Calculated properties

Q: What does DFT-r2SCAN give for Y2MnScS6 in P21/c?
A: The unit-cell volume is 407.0 Å³ and the number of atoms in the cell is 20.

Task: estimate the PET-OMat-S (machine-learned potential) result for FeAsO<sub>4</sub> in C2.
Answer: unit-cell volume 224.6 Å³ and number of atoms in the cell 12

Q: What does DFT-r2SCAN give for CdGa2SiN4 in I-42m?
A: The unit cell volume is 185.1 Å³ and the number of formula units Z is 2.

Task: estimate the r2SCAN+rVV10 result for CaSr<sub>2</sub>Te<sub>3</sub> in Immm.
Answer: unit cell volume (Z = 2) 424.2 Å³ and volume per atom 35.35 Å³

Q: What does r2SCAN+U give for Fe<sub>2</sub>SnP<sub>3</sub>O<sub>12</sub> in R-3c?
A: The unit cell volume (hexagonal axes) is 1369 Å³ and the number of atoms in the cell is 108.

Q: What does DFT-HSE06 give for MgCu<sub>2</sub>SiTe<sub>3</sub>S in Cm?
A: The conventional cell volume is 407.0 Å³ and the number of formula units Z is 2.

Task: estimate the DFT-HSE06 result for Zn<sub>2</sub>NaRbP<sub>2</sub> in P4mm.
Answer: volume of the unit cell (6 atoms) 138.7 Å³ and volume per atom 23.12 Å³

Task: estimate the DFT-r2SCAN result for PtBiO in P4/nmm.
Answer: unit-cell volume 109.1 Å³ and number of formula units Z 2

Q: What does r2SCAN0 give for BeMg<sub>16</sub>Ca<sub>7</sub>F<sub>48</sub> in Cm?
A: The cell volume (144 atoms) is 1840 Å³.

Q: What does DFT-PBEsol give for GaNaTe2 in I4/mcm?
A: The unit cell volume (Z = 4) is 442.1 Å³.

Q: What does DFT-r2SCAN give for Sr3Al5P in Pmmn?
A: The cell volume V is 1835 Å³ and the number of formula units Z is 8.

Task: estimate the DFT-HSE06 result for Ba18Dy7Ga5O36 in Amm2.
Answer: volume of the conventional unit cell (Z = 2) 2257 Å³

Task: estimate the DFT-HSE06 result for La2PdNiBi2 in P-6m2.
Answer: unit cell volume 154.1 Å³, number of atoms in the cell 6 and volume per atom 25.69 Å³

Q: What does N12 give for Mg<sub>5</sub>SrN<sub>2</sub>Sb<sub>2</sub> in I4/mmm?
A: The unit cell volume (20 atoms) is 355.6 Å³ and the volume per atom is 17.78 Å³.

Q: What does r2SCAN+rVV10 give for ordered Hg<sub>0.5</sub>Cd<sub>0.5</sub>P<sub>2</sub> in P2<sub>1</sub>/c?
A: The volume of the unit cell (24 atoms) is 552.0 Å³ and the volume per atom is 23.00 Å³.

Q: What does DFT-PBEsol give for Mg2Lu in P63/mmc?
A: The cell volume V is 148.0 Å³ and the number of atoms in the cell is 6.